Computed values

[N12] Pb₃Hg₂S₅ (C2/m): CBM effective mass = 0.21 m_0
[DFT-r2SCAN] NaNiUS₃ (Cmcm): Ni local moment = -0.69 μB, U local moment = 1.72 μB